Compound  Symmetry  Case  Theory  Defect formation energy ΔHD,q (q = +1, EF = EV) [eV]
FeAs2  #58  tellurium-on-arsenic substitution, defect formation energy minimized over growth conditions  r²SCAN with HSE06 band edges  -0.13